Calculated properties

Sr2PtAl7 (P-4m2); DFT (r2SCAN); ν 0.31; mass per unit volume 4.38 g/cm³; B 67.3 GPa